{"compound": "orthorhombic FeCoPtNi", "space_group": "Pmmm, no. 47", "method": "TPSS", "total spin moment [μB/formula unit]": 5.61}
{"compound": "tetragonal KCuCdS2", "space_group": "I-4m2, no. 119", "method": "DFT-r2SCAN", "total spin moment [μB/formula unit]": 0.00}
{"compound": "orthorhombic ZrRu2O7", "space_group": "Cmmm, no. 65", "method": "r2SCAN+rVV10", "total spin moment [μB/formula unit]": 0.00}
{"compound": "rhombohedral TlInSe2", "space_group": "R-3m, no. 166", "method": "HSE06+D3", "total spin moment [μB/formula unit]": 0.00}
{"compound": "trigonal NiF3", "space_group": "P321, no. 150", "method": "r2SCAN+U", "total spin moment [μB/formula unit]": 1.0}
{"compound": "cubic FePdRhGe", "space_group": "F-43m, no. 216", "method": "PBEsol+SOC", "remark": "another spin order may be lower", "total spin moment [μB/formula unit]": 3.23}
{"compound": "K2Na7Ca3O4", "space_group": "R-3m", "method": "DFT-r2SCAN", "total spin moment [μB/formula unit]": 0.00}
{"compound": "tetragonal Th2Os", "space_group": "I4/mcm, no. 140", "method": "DFT-r2SCAN", "total spin moment [μB/formula unit]": 0.00}
{"compound": "WTi2S6", "space_group": "P-31m", "method": "SCAN", "remark": "another spin order may be lower", "total spin moment [μB/formula unit]": 1.96}
{"compound": "orthorhombic FrV2S4", "space_group": "Pnnm, no. 58", "method": "DFT-r2SCAN", "total spin moment [μB/formula unit]": 0.00}
{"compound": "trigonal MgPd3Te4", "space_group": "P-3m1, no. 164", "method": "DFT-PBEsol", "total spin moment [μB/formula unit]": 0.00}
{"compound": "WFeBi2", "space_group": "P-3m1", "method": "r2SCAN+rVV10", "remark": "the magnetic order is undecided", "total spin moment [μB/formula unit]": 2.4}